DFT results

BaCo4Sb2O12 (I4/m, No. 87), temp. 600 K
functional: r2SCAN+U
wavenumber below which modes carry 50% of the heat in a polycrystal with 100 nm grains: 112 cm^-1
wavenumber below which modes carry 90% of the heat in a polycrystal with 100 nm grains: 299 cm^-1

6H-perovskite Ba3EuRu2O9, temp. 300 K
functional: r2SCAN meta-GGA
wavenumber below which modes carry 50% of the heat in a polycrystal with 100 nm grains: 67 cm^-1
wavenumber below which modes carry 90% of the heat in a polycrystal with 100 nm grains: 246 cm^-1